First-principles data

Formula  Symmetry  Theory  Absorption of a small sphere in water (400 to 700 nm) [μm²/μm³]  Absorption of a small sphere in water (700 to 1350 nm) [μm²/μm³]
La5Au2Si2  Cmce  r2SCAN meta-GGA  23  6.6
IrCuAu  P4/nmm  r2SCAN meta-GGA  13  2.6